Calculated properties

[r2SCAN] WPt2 (Immm), -1.5% uniaxial strain along [100]: lowest zone-center optical phonon frequency (negative if imaginary) = 109.5 cm-1
[PBEsol] W2V2CN3 (Pm): lowest zone-center optical phonon frequency (negative if imaginary) = 121.5 cm-1